Computed values

## Bi3Te4 [R-3m]
r2SCAN+rVV10 results
volume of the conventional unit cell (hexagonal axes): 723.9 Å³
number of formula units Z: 3

## HfScPdAu3 [Imm2]
GGA-PBEsol results
volume of the conventional unit cell (Z = 4): 419.9 Å³
volume per atom: 17.49 Å³

## MgSc5Ni6 [Immm]
PET-OMat-S (machine-learned potential) results
volume of the conventional unit cell: 374.2 Å³
number of formula units Z: 2
volume per atom: 15.59 Å³

## SrCa2Au2 [P4/mbm]
r²SCAN results
volume of the conventional unit cell (10 atoms): 286.1 Å³

## TaSb2 [C2/m]
SevenNet-0 (machine-learned potential) results
volume of the conventional unit cell: 277.3 Å³
number of atoms in the cell: 12

## TiSnSe4 [Imma]
GGA-PBEsol results
volume of the conventional unit cell: 578.0 Å³
number of formula units Z: 4

## C24H14N2O2Te2 [P21/c]
r2SCAN+D3(BJ) results
volume of the conventional unit cell (Z = 2): 950.1 Å³

## Ca2CuO3 [Immm]
GGA-PBEsol results
volume of the conventional unit cell: 146.5 Å³
number of formula units Z: 2

## TlNaZn3O4 [Cm]
r²SCAN results
volume of the conventional unit cell (Z = 2): 249.4 Å³

## CrTa16Mo7O48 [P-1]
r2SCAN+U results
volume of the conventional unit cell (Z = 1): 858.2 Å³

## BaCO3 [R3m]
MACE-MPA-0 (machine-learned potential) results
volume of the conventional unit cell (hexagonal axes): 241.8 Å³
number of atoms in the cell: 15
volume per atom: 16.12 Å³

## Fe [Fm-3m]
GGA-PBE results
remark: doubtful
volume of the conventional unit cell (4 atoms): 41.37 Å³

## KBeSb [P63/mmc]
PET-OMat-S (machine-learned potential) results
volume of the conventional unit cell (6 atoms): 168.6 Å³

## KFe2As2 [I4/mmm]
PET-OMat-S (machine-learned potential) results
volume of the conventional unit cell: 199.6 Å³
number of formula units Z: 2

## La3YSc4Sb4 [I4mm]
HSE results
volume of the conventional unit cell (24 atoms): 666.1 Å³

## Bi2O3 [I-43d]
r²SCAN results
volume of the conventional unit cell (Z = 8): 874.8 Å³
volume per atom: 21.87 Å³